First-principles data

Formula & Symmetry & Functional & Result \\
\hline
CoNbTe$_5$ & Cmcm, orthorhombic & r²SCAN+rVV10 & elastic constant (C44) 7.1 GPa; elastic constant (C55) 40.8 GPa; elastic constant (C66) 10.9 GPa \\
AsS$_2$ & P-1, triclinic & r²SCAN+rVV10 & mean electron mass 0.73 m_e \\